Q: What does r2SCAN give for LaCN2Cl (#11)?
A: The CV,m at 50 K is 20.0 J/(mol K), the CV,m at 100 K is 50.5 J/(mol K), the CV,m at 200 K is 80.0 J/(mol K), the CV,m at 298 K is 92.5 J/(mol K), the CV,m at 600 K is 108.5 J/(mol K) and the CV,m at 1000 K is 116.5 J/(mol K).

Task: estimate the r2SCAN+rVV10 result for SnK8Sb4 (#227).
Answer: CV,m at 50 K 181 J/(mol K), CV,m at 100 K 273 J/(mol K), CV,m at 200 K 311 J/(mol K), CV,m at 298 K 317 J/(mol K), CV,m at 600 K 322 J/(mol K) and CV,m at 1000 K 324 J/(mol K)

Q: What does r2SCAN+rVV10 give for BaIn2As2 (P2/m)?
A: The CV,m at 50 K is 56.0 J/(mol K), the CV,m at 100 K is 95.5 J/(mol K), the CV,m at 200 K is 116.0 J/(mol K), the CV,m at 298 K is 120.5 J/(mol K), the CV,m at 600 K is 123.5 J/(mol K) and the CV,m at 1000 K is 124.5 J/(mol K).

Q: What does r2SCAN+rVV10 give for Y2CBr2 (#166)?
A: The CV,m at 50 K is 34.5 J/(mol K), the CV,m at 100 K is 74.0 J/(mol K), the CV,m at 200 K is 103.5 J/(mol K), the CV,m at 298 K is 113.5 J/(mol K), the CV,m at 600 K is 121.5 J/(mol K) and the CV,m at 1000 K is 123.5 J/(mol K).

Task: estimate the r2SCAN result for GaZnON (#29).
Answer: CV,m at 50 K 11.2 J/(mol K), CV,m at 100 K 31.2 J/(mol K), CV,m at 200 K 58.8 J/(mol K), CV,m at 298 K 74.8 J/(mol K), CV,m at 600 K 92.0 J/(mol K) and CV,m at 1000 K 96.8 J/(mol K)

Q: What does r2SCAN+rVV10 give for Ag3K3As2 (#166)?
A: The CV,m at 50 K is 99.2 J/(mol K), the CV,m at 100 K is 158.4 J/(mol K), the CV,m at 200 K is 187.2 J/(mol K), the CV,m at 298 K is 193.6 J/(mol K), the CV,m at 600 K is 198.4 J/(mol K) and the CV,m at 1000 K is 199.2 J/(mol K).

Task: estimate the r2SCAN result for scheelite-type sodium periodate (NaIO4).
Answer: CV,m at 50 K 28.2 J/(mol K), CV,m at 100 K 63.6 J/(mol K), CV,m at 200 K 98.4 J/(mol K), CV,m at 298 K 115.8 J/(mol K), CV,m at 600 K 138.0 J/(mol K) and CV,m at 1000 K 145.2 J/(mol K)

Q: What does r2SCAN give for CdCu2O4 (#88)?
A: The CV,m at 50 K is 21.0 J/(mol K), the CV,m at 100 K is 55.3 J/(mol K), the CV,m at 200 K is 105.0 J/(mol K), the CV,m at 298 K is 132.3 J/(mol K), the CV,m at 600 K is 161.7 J/(mol K) and the CV,m at 1000 K is 169.4 J/(mol K).

Task: estimate the r2SCAN result for BeSiP2 (I-42d).
Answer: CV,m at 50 K 5.6 J/(mol K), CV,m at 100 K 24.0 J/(mol K), CV,m at 200 K 56.0 J/(mol K), CV,m at 298 K 74.4 J/(mol K), CV,m at 600 K 92.0 J/(mol K) and CV,m at 1000 K 96.8 J/(mol K)

Q: What does r2SCAN give for alpha-zirconium oxide phosphate (Zr2O(PO4)2) (#12)?
A: The CV,m at 50 K is 29 J/(mol K), the CV,m at 100 K is 84 J/(mol K), the CV,m at 200 K is 165 J/(mol K), the CV,m at 298 K is 213 J/(mol K), the CV,m at 600 K is 281 J/(mol K) and the CV,m at 1000 K is 307 J/(mol K).

Task: estimate the r2SCAN+U result for W3KCl9 (#162).
Answer: CV,m at 50 K 108 J/(mol K), CV,m at 100 K 199 J/(mol K), CV,m at 200 K 277 J/(mol K), CV,m at 298 K 300 J/(mol K), CV,m at 600 K 318 J/(mol K) and CV,m at 1000 K 322 J/(mol K)

Task: estimate the r2SCAN result for MgAgF3 (#62).
Answer: CV,m at 50 K 28.0 J/(mol K), CV,m at 100 K 58.5 J/(mol K), CV,m at 200 K 93.5 J/(mol K), CV,m at 298 K 108.0 J/(mol K), CV,m at 600 K 120.0 J/(mol K) and CV,m at 1000 K 123.0 J/(mol K)

Task: estimate the r2SCAN+rVV10 result for olivine-type SnCa2S4.
Answer: CV,m at 50 K 42.0 J/(mol K), CV,m at 100 K 95.2 J/(mol K), CV,m at 200 K 143.5 J/(mol K), CV,m at 298 K 158.9 J/(mol K), CV,m at 600 K 170.8 J/(mol K) and CV,m at 1000 K 172.9 J/(mol K)

Task: estimate the r2SCAN result for huntite-type neodymium aluminum borate (NdAl3(BO3)4).
Answer: CV,m at 50 K 22 J/(mol K), CV,m at 100 K 82 J/(mol K), CV,m at 200 K 208 J/(mol K), CV,m at 298 K 292 J/(mol K), CV,m at 600 K 414 J/(mol K) and CV,m at 1000 K 462 J/(mol K)

Q: What does r2SCAN+rVV10 give for europium(II) iodide (EuI2) (#61)?
A: The CV,m at 50 K is 51.9 J/(mol K), the CV,m at 100 K is 67.5 J/(mol K), the CV,m at 200 K is 72.9 J/(mol K), the CV,m at 298 K is 73.8 J/(mol K), the CV,m at 600 K is 74.7 J/(mol K) and the CV,m at 1000 K is 74.7 J/(mol K).

Q: What does r2SCAN give for CsCa(N3)3·H2O (#2)?
A: The CV,m at 50 K is 73 J/(mol K), the CV,m at 100 K is 136 J/(mol K), the CV,m at 200 K is 193 J/(mol K), the CV,m at 298 K is 225 J/(mol K), the CV,m at 600 K is 276 J/(mol K) and the CV,m at 1000 K is 307 J/(mol K).